First-principles data

compound, space group, case, theory, result
C₂BiO₃, No. 12, (100) in-plane biaxial strain of -1.6%, HSE06+D3, maximum distance from Bi to its first-shell neighbors 2.367 Å; lattice strain perpendicular to the (100) planes 1.396 %
CuBiW₂O₈, No. 1, -, DFT-PBEsol, maximum distance from Bi to its first-shell neighbors 2.371 Å